* Ba-Pd-Au-Al compound BaPdAuAl2 (P4/nmm): r2SCAN energy above the hull (EAH) 102 meV/atom, atomization energy per atom 4.04 eV/atom, density of states at the Fermi energy 0.45 per eV per atom, bare electronic specific heat coefficient γ 5.25 mJ/(mol K²), mass density 7.45 g/cm3, heat of formation with spin-orbit effects included -0.705 eV/atom